DFT results

| crystal | symmetry | method | heat capacity at constant pressure at 300 K by PBEsol [J/(mol K)] | lab value |
|---|---|---|---|---|
| Hf4Zr4N | #156 | PBEsol, quasi-harmonic to first order, at constant pressure | 214.2 | - |
| MnWO4 | P2/c | PBEsol, quasi-harmonic to first order, at constant pressure, with the electrons' part, if any | 115.2 | heat capacity 29.7 cal/(mol K) (298 K) |